Calculated properties

According to PBEsol, CoRhBaP2 [I-4m2, no. 119] has a lowest zone-center optical phonon frequency (negative if imaginary) of 92.34 cm-1.

At the r2SCAN+rVV10 level, UGd3O4Br4 [Amm2, no. 38] shows an intralayer electron effective mass of 32 m_0, an electron effective mass mn* (density of states) of 15 m_0, an effective DOS Nc (T = 300 K) of 1.4e+21 cm^-3, an energy difference from the first conduction band to the next with the same spin of 0.00 eV, a hole effective mass of 10 m_0 and a hole eff. mass (in-plane) of 6.7 m_0.

At the HSE06 with spin–orbit coupling level, electron transport in SnCaBa [Pnma, no. 62] shows a Seebeck coefficient at 900 K and a carrier concentration of 1e+18 cm⁻³ of -244 uV/K, a Seebeck coefficient at 900 K and a carrier concentration of 1e+19 cm⁻³ of -313 uV/K, a Seebeck coefficient at 900 K and a carrier concentration of 1e+20 cm⁻³ of -176 uV/K and a Seebeck coefficient at 900 K and a carrier concentration of 1e+21 cm⁻³ of -88 uV/K.

At the r²SCAN level, SnPd4Se8 [F-43m, no. 216] shows a spectral reflectance R(λ) at 450 nm of 40 %, a spectral reflectance R(λ) at 550 nm of 49 %, a spectral reflectance R(λ) at 633 nm of 41 % and a spectral reflectance R(λ) at 650 nm of 40 %.

According to r²SCAN, Sc5Au4Ga [P4/mmm] has a compression modulus of 109 GPa.

At the r²SCAN level, the (100) surface of BaLaCuS3 [Pnma] (ending in half a plane of Cu over S, Ba, S, S, La, La, S, S, Ba, S and 2 Cu) shows an outward displacement of the outermost Cu atoms relative to the slab centre of -0.47 Å.

At the r2SCAN+rVV10 level, AcAsS [Pnma] shows a formation energy of -1.9 eV atom⁻¹.

According to r²SCAN, wurtzite beryllium selenide (temperature: 300) has a lattice thermal conductivity along the most conductive direction at 300 K (BTE, r2SCAN) of 81.53 W/(m K), an average lattice thermal conductivity κL at 300 K without isotope scattering (Boltzmann transport equation, r2SCAN) of 187.78 W/(m K), a Γ_4ph/Γ_total of heat-carrying phonons at 300 K (r2SCAN, BTE) of 7.4 %, a MFP below which phonons contribute 50% of κ_lat at 300 K (r²SCAN, BTE) of 115.6 nm, a r2SCAN phonon thermal conductivity in the a direction at 300 K from Boltzmann transport theory of 81.53 W/(m K) and a r2SCAN lattice thermal conductivity κL in the b direction at 300 K from the phonon Boltzmann equation of 81.53 W/(m K).

At the PET-OMat-S (machine-learned potential) level, Hg3S2Se [R3m, no. 160] shows an atomic volume of 28 Å^3/atom.

At the r2SCAN+rVV10 level, BiCaS2Br [C2/m, no. 12] (remark: doubtful: it includes the strain energy of another functional's geometry) shows a formation energy of -1.5 eV atom⁻¹.

At the SCAN level, TiGaAl2 [I4/mmm] shows a formation energy of -0.5 eV atom⁻¹.

According to r2SCAN+rVV10 with HSE06 band edges, a S-on-Si antisite in GeSiS3 [P2_1/c, no. 14] has a 0–0 transition energy for electron capture starting from charge state -1 of 1.30 eV, a Franck–Condon relaxation energy on electron trapping by the -1 charge state of 0.64 eV, a mean phonon energy of the q → q − 1 electron-capture transition with q = -1 of 35 meV, a classical barrier for nonradiative electron capture in the -1 charge state of 0.17 eV, a free-to-bound emission peak (radiative electron capture, initial q = -1) of 0.66 eV and a luminescence band width at 300 K for capture of an electron by the defect with charge -1 of 0.46 eV.